DFT results

monoclinic MgGeSbAs in C2, C2 chemical order, 67% hetero-pairs
functional: MACE-MPA-0 (machine-learned potential)
total energy with respect to the I212121-ordered phase: 0.000 meV atom⁻¹